Calculations on triclinic BrCl7Ru (space group #2) with r2SCAN+rVV10 yield a largest site-resolved magnetic moment of 1.17 μB, a spontaneous magnetization of 0.00 T and a min(E_non-FM) − EFM of -1 meV per magnetic atom.
Calculations on rhombohedral Cr2MnO7 (space group #148) with r2SCAN+U yield a largest site-resolved magnetic moment of 4.04 μB, a spontaneous magnetization of 0.00 T and a min(E_non-FM) − EFM of -1 meV per magnetic atom.
With r2SCAN+U, we obtain for triclinic F6FeGe (space group #2) a largest site-resolved magnetic moment of 3.51 μB, a spontaneous magnetization of 0.00 T and a min(E_non-FM) − EFM of -1 meV per magnetic atom.
Calculations on VTcCl6 (space group P-1) with r2SCAN+U+rVV10 yield a largest site-resolved magnetic moment of 2.44 μB and a spontaneous magnetization of 0.38 T.
With r2SCAN+U, we obtain for orthorhombic NdO3V (space group #62) (remark: 4f moments left out) a largest site-resolved magnetic moment of 1.48 μB, a spontaneous magnetization of 0.00 T and a min(E_non-FM) − EFM of -16 meV per magnetic atom.
Calculations on monoclinic VPO4·H2O (space group #15) with r2SCAN+rVV10 yield a largest site-resolved magnetic moment of 1.51 μB, a spontaneous magnetization of 0.27 T and a min(E_non-FM) − EFM of 1 meV per magnetic atom.
With r2SCAN+U, we obtain for orthorhombic GeMnO4 (space group #31) a largest site-resolved magnetic moment of 2.55 μB, a spontaneous magnetization of 0.00 T and a min(E_non-FM) − EFM of -15 meV per magnetic atom.
With r2SCAN+U, we obtain for monoclinic CoCs2O3 (space group #5) (remark: the magnetic order is undecided) a largest site-resolved magnetic moment of 1.98 μB, a spontaneous magnetization of 0.24 T and a min(E_non-FM) − EFM of 0.0 meV per magnetic atom.
With r2SCAN+U, we obtain for monoclinic Fe2Li3O8P3 (space group #6) a largest site-resolved magnetic moment of 3.29 μB, a spontaneous magnetization of 0.00 T and a min(E_non-FM) − EFM of -10 meV per magnetic atom.
With DFT-r2SCAN, we obtain for cubic CrKLaO6Ru (space group #216) a largest site-resolved magnetic moment of 2.11 μB, a spontaneous magnetization of 0.00 T and a min(E_non-FM) − EFM of -340 meV per magnetic atom.
Calculations on trigonal F6MnNa2 (space group #162) with r2SCAN+U+rVV10 (remark: the magnetic order is undecided) yield a largest site-resolved magnetic moment of 2.50 μB, a spontaneous magnetization of 0.32 T and a min(E_non-FM) − EFM of 0.0 meV per magnetic atom.
Calculations on cubic Co2SbTi (space group #225) with DFT-r2SCAN yield a largest site-resolved magnetic moment of 1.40 μB, a spontaneous magnetization of 0.63 T, a Fermi-level spin polarization magnitude of 99 % and a min(E_non-FM) − EFM of 55 meV per magnetic atom. When it is measured, the saturation moment per atom is 0.405 μB (low temperature compared to Tc, SQUID magnetometry).